## ZnBeO2 in I-42d
r2SCAN results
molar heat capacity at constant volume at 50 K: 6.8 J/(mol K)
molar heat capacity at constant volume at 100 K: 20.4 J/(mol K)
molar heat capacity at constant volume at 200 K: 46.4 J/(mol K)
molar heat capacity at constant volume at 298 K: 65.6 J/(mol K)
molar heat capacity at constant volume at 600 K: 88.4 J/(mol K)
molar heat capacity at constant volume at 1000 K: 95.6 J/(mol K)

## PdGaTeO6 in C2/c
r2SCAN results
molar heat capacity at constant volume at 50 K: 18.0 J/(mol K)
molar heat capacity at constant volume at 100 K: 57.6 J/(mol K)
molar heat capacity at constant volume at 200 K: 124.2 J/(mol K)
molar heat capacity at constant volume at 298 K: 163.8 J/(mol K)
molar heat capacity at constant volume at 600 K: 206.1 J/(mol K)
molar heat capacity at constant volume at 1000 K: 216.9 J/(mol K)

## pyrophanite (MnTiO3) in R-3
r2SCAN+U results
molar heat capacity at constant volume at 50 K: 10.0 J/(mol K)
molar heat capacity at constant volume at 100 K: 35.0 J/(mol K)
molar heat capacity at constant volume at 200 K: 75.0 J/(mol K)
molar heat capacity at constant volume at 298 K: 95.5 J/(mol K)
molar heat capacity at constant volume at 600 K: 116.0 J/(mol K)
molar heat capacity at constant volume at 1000 K: 121.5 J/(mol K)
experimental value: heat capacity = 100.1 J/(mol K) (298 K)

## Mn6OF11 in C2
r2SCAN+U results
molar heat capacity at constant volume at 50 K: 76 J/(mol K)
molar heat capacity at constant volume at 100 K: 202 J/(mol K)
molar heat capacity at constant volume at 200 K: 342 J/(mol K)
molar heat capacity at constant volume at 298 K: 392 J/(mol K)
molar heat capacity at constant volume at 600 K: 434 J/(mol K)
molar heat capacity at constant volume at 1000 K: 443 J/(mol K)